With r²SCAN+U, we obtain for trirutile-type nickel antimonate (along: 0 0 1) an ideal strength under tension parallel to c of 37.3 GPa and a tensile strain at maximum stress of 20 %.